- trigonal (NH₄)₃Pb₃BiTe₄F₄ (P3m1): optB86b-vdW unit cell volume (54 atoms) 937.4 Å³, volume per atom 17.36 Å³
- monoclinic Sr₄MgZn₃Ge₄ (C2/m): DFT-PBEsol unit cell volume (48 atoms) 1170 Å³
- tetragonal InSnAs (I4mm): PET-OMat-S (machine-learned potential) unit cell volume 157.6 Å³, number of atoms in the cell 6
- HfGe2Si3N8 (Cc): DFT-r2SCAN unit cell volume (Z = 4) 676.1 Å³
- Bi3SbO4F4 (Cm): SevenNet-0+D3(BJ) (machine-learned potential) unit cell volume (24 atoms) 348.3 Å³
- trigonal CaMg₂Bi₂ (P-3m1): DFT-PBEsol unit cell volume (5 atoms) 147.3 Å³
- tetragonal BaNiIrSi₂ (I-4m2): DFT (LDA) (remark: doubtful: it relaxed to a cell whose proportions differ from the given one's by over 8%) unit cell volume 187.6 Å³, number of formula units Z 2
- Ge4Sn (I-4m2): revTPSS unit cell volume 509.3 Å³, number of formula units Z 4
- tetragonal Hf₄CoAl (I422): mBEEF unit cell volume (Z = 2) 218.1 Å³
- tetragonal Cu₄MnTe₄ (I-42m): r²SCAN+rVV10 unit cell volume 413.1 Å³, number of formula units Z 2
- rhombohedral AuInSe₂ (R-3m): DFT-r2SCAN unit cell volume (hexagonal axes, Z = 3) 330.9 Å³
- tetragonal Mg₃Y₂Mn (P4/mmm): PET-OMat-S (machine-learned potential) (remark: doubtful: it relaxed to a cell whose proportions differ from the given one's by over 8%) unit cell volume (Z = 1) 144.0 Å³
- PaIr3B2 (P6/mmm): DFT-r2SCAN unit cell volume (6 atoms) 81.36 Å³
- orthorhombic TlCu₂I₃ (Cmcm): r²SCAN+rVV10 unit cell volume 751.2 Å³, number of formula units Z 4
- monoclinic Sn₂PtS₄Se₂ (C2/m): r²SCAN+D3(BJ) unit cell volume (18 atoms) 410.6 Å³, volume per atom 22.81 Å³
- AgSc4InS8 (F-43m): DFT-PBEsol unit cell volume (56 atoms) 1200 Å³
- monoclinic BaAl₂HfO₆ (C2/c): DFT-r2SCAN unit cell volume (40 atoms) 535.6 Å³
- RbSr2Nb3O10 (P4/mmm): DFT-HSE06 unit cell volume (16 atoms) 235.0 Å³
- trigonal CSi₃ (P-3m1): PET-OMAD-S (machine-learned potential) unit cell volume 116.2 Å³, number of formula units Z 2, volume per atom 14.53 Å³
- trigonal BaCd₂P₂ (P-3m1): DFT-PBE unit cell volume 131.1 Å³, number of atoms in the cell 5
- W3Mo2C5 (P-6m2): DFT-HSE06 unit cell volume (10 atoms) 102.2 Å³, volume per atom 10.22 Å³
- rhombohedral CrCl3 (R-3): r²SCAN+U+rVV10 unit cell volume (hexagonal axes) 533.0 Å³, number of atoms in the cell 24
- tetragonal Zr₂AuCu (I4/mmm): DFT-r2SCAN unit cell volume (Z = 2) 146.5 Å³
- trigonal Ba₃Fe₂PbSe₉ (P-3m1): DFT-HSE06 unit cell volume 439.8 Å³, number of formula units Z 1, volume per atom 29.32 Å³
- trigonal Ac₃SnSe₂ (P-3m1): r²SCAN+rVV10 unit cell volume (6 atoms) 206.4 Å³, volume per atom 34.40 Å³
- rhombohedral ordered CdSe₀.₅Te₀.₅ (R3m): DFT-PBE unit cell volume (hexagonal axes) 391.8 Å³, number of atoms in the cell 12
- AlVO4 (P2/c): DFT-r2SCAN unit cell volume (12 atoms) 109.2 Å³
- orthorhombic VW₂Si₆ (Immm): PET-OMat-S (machine-learned potential) unit cell volume (Z = 2) 241.8 Å³, volume per atom 13.43 Å³
- monoclinic B₂O₂NH (C2): DFT-HSE06 unit cell volume 258.2 Å³, number of formula units Z 4
- monoclinic CaPb₂Br₂Cl₄ (Cm): r²SCAN+rVV10 unit cell volume 553.8 Å³, number of atoms in the cell 18, volume per atom 30.77 Å³
- Ti5W3C2N2 (C2): DFT-PBEsol unit cell volume 297.4 Å³, number of atoms in the cell 24
- orthorhombic ScNbB₂ (Amm2): DFT-r2SCAN unit cell volume 98.08 Å³, number of formula units Z 2